DFT results

At the r²SCAN level, trigonal ZnIr3Sc2 [P-3m1] shows a c-axis resistivity–mean free path product of 12.00 10⁻¹⁶ Ω m². According to r2SCAN+rVV10, non-crystalline Si16As5Te56Se23 (remark: a learned potential made the glass) has a volumetric mass density of 4.745 g/cc, an elastic modulus (E) of 16.274 GPa, an average coordination number of 2.483, a bond length averaged over all bonds of 2.565 Å and a formation energy of -0.060 eV per atom. At the r²SCAN level, tetragonal Zn2Au3Mn [P4/mmm] shows an unscreened Drude ħω_p of 7.77 eV, a lowest unscreened intraband plasma energy over electric-field directions of 7.02 eV, a −ε′/ε″ (633 nm) of 1.3, a solar-weighted absorptance of an optically thick sample of 22 %, a light transmittance τv of a 10 nm layer of 35 % and a width of the hyperbolic region of 0.00 eV. At the r2SCAN+rVV10 level, Fr2NiVS4 [Fddd] shows an electron effective mass mn* (density of states) of 11 mₑ, a 300 K effective density of conduction-band states NC of 8.6e+20 per cm³, an energy distance to the next-lowest conduction band with the same spin orientation of 0.00 eV, a mh* of 4.0 mₑ, an effective hole mass for density of states calculations of 5.9 mₑ and an effective density of states in the valence band at 300 K of 3.6e+20 per cm³. At the r2SCAN+rVV10 level, a SiO2/Si(001) junction, model with a dimer (remark: an idealized interface; not checked against measurements) shows an inverse interfacial capacitance density in the static limit of 5.2 m²/F and a relaxed-ion equivalent oxide thickness change ΔEOT of 1.8 Å. At the r2SCAN+U level, monoclinic CaMnS2O8 [C2/m] shows a mean atomic volume of 13 Å³/atom. At the r²SCAN level, tetragonal In3CuBa [I4mm] shows a shortest Cu–In distance of 2.66 Å and a shortest Ba–In distance of 3.55 Å. At the r²SCAN level, monoclinic ZrSc2Y [C2/m] shows a net magnetization of 0.0 Bohr magnetons per atom. At the HSE06+SOC level, mobile holes (h⁺) in triclinic SrZn(OH)4·H2O [P-1] (remark: The holes are so heavy that they may hop rather than move in bands, which the calculation assumes) shows a Seebeck coefficient α for a doping density of 1e+18/cm³ at 600 K of 823 uV/K, a Seebeck coefficient α for a doping density of 1e+19/cm³ at 600 K of 625 uV/K, a Seebeck coefficient α for a doping density of 1e+20/cm³ at 600 K of 427 uV/K and a Seebeck coefficient α for a doping density of 1e+21/cm³ at 600 K of 229 uV/K. At the SevenNet-0+D3(BJ) (machine-learned potential) level, monoclinic BiCa2SbO6 [C2/m] (on the lattice of Ca2InSbO6) shows a wavenumber of the lowest-lying optical phonon at the Brillouin zone centre (negative if imaginary) of -90.85 cm⁻¹. At the DD-RSH-CAM level, the point defect Pt_Ta in B-Ta2O5 (remark: further charges may be stable) shows a (+2/+1) defect level above the top of the valence band of 1.54 eV, a (+2/+1) defect level below the bottom of the conduction band of 4.17 eV, a (+1/0) defect level above the top of the valence band of 1.76 eV, a (+1/0) defect level below the bottom of the conduction band of 3.95 eV, a (0/-1) defect level above the top of the valence band of 2.32 eV and a (0/-1) defect level below the bottom of the conduction band of 3.39 eV. At the r2SCAN with the coupling to phonons level, NiZnAl4 [I41/amd] shows a Sommerfeld coefficient γ (r2SCAN, SOC-corrected where applicable) of 5.67 mJ/(mol K²). At the HSEsol level, a sheet of Zr3VS8 [R-3m] (1 layer) shows a maximum local spin moment of 1.053 Bohr magnetons. At the HSE06 level, monoclinic C6H6NO6PZn [P2_1/m] shows a theoretical E_gap of 4.0 eV. At the PET-MAD-S 1.6 (machine-learned potential) level, monoclinic Hg4Mg2TeSSe4 [C2/m] shows an enthalpy of formation of -0.5 eV per atom. According to r²SCAN, RaCu3O4 [Cmmm] has an enthalpy of formation of -1.3 eV per atom. At the HSE06 level, orthorhombic Pd3AgTa6 [Amm2] shows an enthalpy of formation of -0.3 eV per atom. According to vdW-DF-cx, 2H-WTe2 (-0.8% uniaxial strain along [0001]) has a wavenumber of the lowest-lying optical phonon at the Brillouin zone centre (negative if imaginary) of 29.77 cm⁻¹. According to r²SCAN, orthorhombic Ni2ZrSc [Amm2] has an interband ε2 at 3 eV of 15 and an interband ε2 at 5 eV of 8.8. At the r2SCAN+rVV10 level, tetragonal AgI shows a bulk modulus B of 18 GPa. In the lab, AgI (phase not stated) shows a bulk modulus of 24 GPa. According to r²SCAN, cubic PaGdRa2O6 [Fm-3m] has an E_above_hull of 0.0 meV atom⁻¹, a cohesive energy of 6.57 eV per atom, a ρ_calc of 8.75 g/cc and a formation energy with SOC of -3.540 eV per atom. According to r2SCAN+rVV10, monoclinic Sn2CaSrTe4 [P2/m] (at 300 K) has a frequency ω at which the normalized cumulative κL of 100 nm grains reaches 50% of 40 cm⁻¹ and a frequency ω at which the normalized cumulative κL of 100 nm grains reaches 90% of 93 cm⁻¹. According to r2SCAN+rVV10, monoclinic Bi12Te17 [C2/m] has a weighted surface energy of the Wulff shape of 0.22 J m-2, a percentage of total facet area from the dominant form in the equilibrium morphology of 36 %, a flatness of the Wulff construction of 2.07, a Wulff shape elongation of 1.07 and a formation energy of a 5 nm nanoparticle of -0.104 eV per atom. At the r2SCAN+U level, AcCrTeO6 [P312] shows a Cr-site Vzz of 1.10 ×10²¹ V/m², a Cr quadrupolar asymmetry parameter ηQ of 0.02, an absolute value of the nuclear quadrupole coupling constant of chromium of 3.99 MHz, a position of the highest-frequency peak in the chromium NQR spectrum of 2.00 MHz, an Ac-site Vzz of -29.9 ×10²¹ V/m² and an Ac quadrupolar asymmetry parameter ηQ of 0.00. According to r2SCAN+rVV10, tetragonal BiLaCa2N [P4/mmm] has a colour parameter L* of 56, a CIELAB a* of -2, a CIELAB b* of -12 and a CIELAB chroma of 12. According to r2SCAN+rVV10, orthorhombic AgYCaTe2S [Cmcm] has an a-axis hole effective mass of 0.49 mₑ, a hole effective mass along the b axis of 0.56 mₑ and a hole effective mass along [001] of 0.91 mₑ. At the r²SCAN level, orthorhombic Ga2Ba2O5 [Imma] shows an occupation n_2p per O atom of 5.1 and a DOS-weighted average of E − E_VBM over occupied O 2p states of -1.73 eV. According to AM05, TiPdHg2 [P4/mmm] (remark: not the ground state) has a mean atomic volume of 18 Å³/atom. At the r²SCAN level, triclinic In4Bi3S10 [P-1] shows a bulk modulus B of 47 GPa. According to r2SCAN+rVV10 with HSE06 band edges, Pnnm InS(010) on F-43m GaN(110) has a barrier height for holes going from InS to GaN of 1.40 eV and a barrier height for electrons going from GaN to InS of 0.29 eV. At the HSE06 level, monoclinic BaBiO5N [Cm] shows a theoretical E_gap of 3.4 eV. According to r²SCAN, CaY2 [Cmcm] has an enthalpy of formation of 0.1 eV per atom.